Simulation summary

InSeH [Pm]
functional: PET-OMAD-S+D3(BJ) (machine-learned potential)
remark: doubtful: it relaxed to a cell whose proportions differ from the given one's by over 8%
unit cell volume (Z = 2): 130.4 Å³